Calculated properties

| Compound | Method | Remark | Static permittivity of the film along the normal |
|---|---|---|---|
| Pm-3m LaAlO3(110), distorted by relaxation, on Pm-3m RuAl(110) | r2SCAN+rVV10 | this method missed its lab check | 27.0 |
| R-3c LaAlO3(01-12) on Fm-3m Pd(100) | r2SCAN+rVV10 | this method missed its lab check | 26.2 |
| Fm-3m BaF2(110) on monolayer MoTe2 | r2SCAN+rVV10 | this method missed its lab check | 7.39 |
| AlGaN2(100) (Pmc2_1) on WC(11-20) (P-6m2) | r2SCAN+rVV10 | this method missed its lab check | 8.75 |